First-principles data

formula & symmetry & theory & energy of the ZrBeSi-type phase relative to this phase [meV atom⁻¹] \\
\hline
ZrAuAl & F-43m & DFT (r2SCAN) & 1 \\